Calculated properties

Pu2Pt2Sn in P4/mbm; LDA; cell volume (Z = 2): 209.0 Å³
trigonal TiPt2S2Se4 in P3m1; GFN1-xTB (tight binding) (remark: doubtful: it relaxed to a cell whose proportions differ from the given one's by over 8%); conventional cell volume (9 atoms): 161.5 Å³
tetragonal U2Pt2Sn in P4/mbm; r2SCAN; unit-cell volume: 226.4 Å³; number of formula units Z: 2; volume per atom: 22.64 Å³
rhombohedral AgBiSe2 in R-3m; PBE; conventional cell volume (hexagonal axes, 12 atoms): 302.5 Å³
BaYAgSe3 in Cmcm; PET-OMAD-S (machine-learned potential); unit-cell volume: 624.2 Å³; number of formula units Z: 4; volume per atom: 26.01 Å³
B1 KCl; PBE; volume of the unit cell (8 atoms): 262.4 Å³
hexagonal YNbN2 in P6_3/mmc; HSE06; unit cell volume: 95.78 Å³; number of atoms in the cell: 8
cubic Ba2LuVO6 in Fm-3m; PBEsol; unit cell volume: 539.8 Å³; number of formula units Z: 4
cubic NiFe in Pm-3m; vdW-DF-cx; unit cell volume (2 atoms): 22.20 Å³
Rh3Ge2 in P-3m1; r2SCAN; volume of the unit cell (Z = 1): 74.95 Å³
monoclinic Na2PbI4 in P2/m; r2SCAN; unit cell volume (7 atoms): 273.8 Å³; volume per atom: 39.11 Å³
tetragonal Ag2CuSbSe4 in I-42m; HSE06; volume of the conventional unit cell (16 atoms): 418.5 Å³; volume per atom: 26.16 Å³
monoclinic Y2Be2O5 in Cc; r2SCAN; cell volume V: 366.8 Å³; number of atoms in the cell: 36
monoclinic GaBr3 in P2_1/c; PBEsol; conventional cell volume: 547.5 Å³; number of formula units Z: 4
monoclinic LiBe4AlN4 in C2/m; r2SCAN; volume of the conventional unit cell: 138.6 Å³; number of formula units Z: 2; volume per atom: 6.930 Å³
hexagonal Ir2Te in P6_3/mmc; MACE-MPA-0 (machine-learned potential) (remark: doubtful: it relaxed to a cell whose proportions differ from the given one's by over 8%); unit cell volume: 113.0 Å³; number of formula units Z: 2
rhombohedral EuIrGe2 in R-3m; HSE06; cell volume V (hexagonal axes, Z = 3): 244.7 Å³; volume per atom: 20.39 Å³
orthorhombic In4GeS3 in Pmmn; r2SCAN; cell volume V: 416.4 Å³; number of formula units Z: 2
trigonal Li7Si2 in P-3m1; HSE06; volume of the unit cell (9 atoms): 131.1 Å³; volume per atom: 14.57 Å³
monoclinic Fe(C2H2N9)2·4H2O in P2_1/c; r2SCAN+rVV10; conventional cell volume: 698.9 Å³; number of atoms in the cell: 78
cubic MgNb3O3 in Pm-3m; r2SCAN; cell volume V: 82.60 Å³; number of atoms in the cell: 7
RhCu2In in P4/mmm; r2SCAN; unit cell volume (4 atoms): 56.73 Å³
orthorhombic TaMoRh8 in Cmmm; PBEsol; unit cell volume: 281.0 Å³; number of formula units Z: 2; volume per atom: 14.05 Å³
Zn3SSeTe in P3m1; r2SCAN; cell volume V (Z = 2): 282.3 Å³